DFT results

PET-MAD corrected by r2SCAN+rVV10, by classical dynamics run on monoclinic Na3YCl6 (P2_1/c, no. 14) finished: log10 of the Na tracer diffusion coefficient (or its upper bound) at 600 K with 2% Na vacancies, from MD with a DFT-corrected potential = -6.93 cm²/s, log₁₀ σ_Na (ionic, 600 K, 2% of Na sites vacant, value or upper limit) = -2.29 log₁₀ of S/cm